Computed values

According to r²SCAN, tetragonal CaSr in P4/mmm, no. 123 has an energy above the convex hull of 29 meV/atom, an atomization energy per atom of 1.92 eV per atom and a mass density of 2.14 g/cm^3.
At the r2SCAN+U level, monoclinic Co4MgO8 in C2/m, no. 12 shows an energy above the convex hull of 113 meV/atom and a mass density of 5.10 g/cm^3.
At the r²SCAN level, monoclinic TaRhO4 in P2/c, no. 13 shows an energy above the convex hull of 35 meV/atom, an atomization energy per atom of 6.29 eV per atom, a mass density of 8.73 g/cm^3 and a formation energy with SOC of -2.162 eV per atom.
At the r2SCAN+rVV10 level, FrRbNaSb in P-3m1 shows an energy above the convex hull of 4 meV/atom, a mass density of 4.29 g/cm^3 and a formation energy with SOC of -0.539 eV per atom.